Calculations on the (01-12) surface of Na3PdIn3O8 in R-3m with r²SCAN yield a surface formation energy of 0.9 J/m².
With PET-OMat-S (machine-learned potential), we obtain for TaTiMoPd in P4mm (remark: without LO-TO splitting) a highest Γ-point phonon frequency of 280 cm⁻¹.
With r2SCAN+rVV10, we obtain for amorphous Zr–Nb–Hf–O (12 at.% Zr, 10.4 at.% Nb, 9.2 at.% Hf and 68.4 at.% O) (remark: a learned potential made the glass) a density of 6.24 g/cm³.
With r2SCAN+rVV10, we obtain for zirconium carbide (100)/tin selenide monolayer (remark: the sheet didn't stay whole) an unrelaxed work of adhesion of 0.839 J/m², an interfacial separation d_int of 2.923 Å, a contact work function of 4.055 eV and a vacuum level shift on adding the 2D layer of 0.321 eV.
Calculations on MnPt5Ag2 in I4/mmm with r²SCAN yield a Mn magnetic moment of 4.09 Bohr magnetons.
With r2SCAN+rVV10, we obtain for PtP2O6F2 in P-3 a principal component of the electric field gradient at the fluorine site of 17.3 ×10²¹ V/m² and a quadrupole asymmetry parameter for fluorine of 0.00.
Calculations on a-Zn0.8Zr0.2O1.2 deposited on gallium nitride with r²SCAN (remark: a learned potential made the glass) yield an insulator density of 5.389 g/cm³ and an optical dielectric constant of the insulator of 4.108.
With WC, we obtain for ZrWSi in Ima2 an enthalpy of formation of -0.5 eV/atom.